DFT results

Formula; Symmetry; Theory; Remark; Result
B₄N₃P; P-6m2, No. 187; GFN1-xTB (tight binding); doubtful: it relaxed to a cell whose proportions differ from the given one's by over 8%; unit cell volume (Z = 1) 83.99 Å³
TaRuSb; F-43m; LDA; -; "unit cell volume (12 atoms) 225.4 Å³; volume per atom 18.78 Å³"
Sb₂GaP₂As; Imm2, No. 44; r²SCAN; -; "unit cell volume 315.8 Å³; number of formula units Z 2"
CeCl2F2; I4/mmm; r2SCAN+rVV10; -; "unit cell volume 273.6 Å³; number of atoms in the cell 10"
YSc2AlN4; I4/mmm; r²SCAN; -; "unit cell volume 185.8 Å³; number of atoms in the cell 16; volume per atom 11.61 Å³"
Fe5Ir4; I4/mmm; r²SCAN; -; "unit cell volume (Z = 2) 238.7 Å³; volume per atom 13.26 Å³"
Hf₅Si₃; P6₃/mcm, No. 193; PBEsol; -; "unit cell volume 289.7 Å³; number of atoms in the cell 16; volume per atom 18.10 Å³"
wurtzite cadmium(II) selenide; P6₃mc, No. 186; Stillinger-Weber (force field); -; unit cell volume (4 atoms) 110.7 Å³
TaCo3; R-3m; SevenNet-l3i5 (machine-learned potential); -; "unit cell volume (hexagonal axes) 432.8 Å³; number of formula units Z 9; volume per atom 12.02 Å³"
PbFe2HfO6; Pmn21; r2SCAN+rVV10; not the ground state; "unit cell volume (Z = 2) 229.6 Å³; volume per atom 11.48 Å³"
Ti₃CoIr₂Al₆; Cmmm, No. 65; OFR2; -; "unit cell volume 344.6 Å³; number of atoms in the cell 24; volume per atom 14.36 Å³"
MgAgGaSe₂S; P1, No. 1; optPBE-vdW; -; "unit cell volume (12 atoms) 301.8 Å³; volume per atom 25.15 Å³"
Li₅IrPd₄In₆; F-43m, No. 216; r2SCAN+rVV10; -; unit cell volume (128 atoms) 2109 Å³
NdRuGe; P4/nmm, No. 129; r²SCAN; -; unit cell volume (6 atoms) 127.1 Å³
InAlTe₂; I-42d, No. 122; LDA; -; "unit cell volume 486.5 Å³; number of formula units Z 4; volume per atom 30.40 Å³"
Au₃AlO₄; Cmmm, No. 65; r²SCAN; -; "unit cell volume 204.5 Å³; number of atoms in the cell 16"
Y₂BrCl₅; P2₁/m, No. 11; r2SCAN+rVV10; -; "unit cell volume 388.8 Å³; number of atoms in the cell 16"
Ge₄SSe₃; Pm, No. 6; rVV10; -; "unit cell volume 195.2 Å³; number of formula units Z 1"
barium zinc oxide; P3₁21, No. 152; r2SCANh; -; unit cell volume (Z = 3) 200.5 Å³
Fe₃Si₂; R-3m, No. 166; r²SCAN; doubtful; "unit cell volume (hexagonal axes) 385.3 Å³; number of formula units Z 6"
NaBeAs; P4/nmm, No. 129; PET-OMat-S+D3(BJ) (machine-learned potential); -; "unit cell volume 98.86 Å³; number of formula units Z 2; volume per atom 16.48 Å³"
Cd4HgSeTe4; Cm; Stillinger-Weber (force field); -; "unit cell volume 652.0 Å³; number of formula units Z 2"
Ti₄NbN; C2/c, No. 15; r²SCAN; -; "unit cell volume 365.5 Å³; number of formula units Z 4"
NaMgVO₄; Cmcm, No. 63; PBE; -; "unit cell volume 346.7 Å³; number of formula units Z 4"
Mg4CuGa; I422; HSE06; -; unit cell volume (12 atoms) 231.8 Å³
diiron trioxide; Pnma, No. 62; PBE; -; unit cell volume (20 atoms) 345.4 Å³
lithium hydrogen fluoride; R-3m, No. 166; PET-OMAD-S (machine-learned potential); -; "unit cell volume (hexagonal axes) 101.7 Å³; number of formula units Z 3"
Tl2Ta3NbO11; C2221; r²SCAN; -; "unit cell volume (Z = 4) 873.8 Å³; volume per atom 12.85 Å³"
CrRh₆Pt; P4/mmm, No. 123; r²SCAN; -; "unit cell volume (Z = 1) 110.7 Å³; volume per atom 13.84 Å³"
Cd₂Mg₄S₅O; Cm, No. 8; r²SCAN; -; "unit cell volume 514.7 Å³; number of formula units Z 2"
Ti₂SiGe; Pmmm, No. 47; PBE; -; "unit cell volume 61.92 Å³; number of formula units Z 1"
Cs₂NaAsO₄; P2₁/m, No. 11; PBE; -; unit cell volume (16 atoms) 325.3 Å³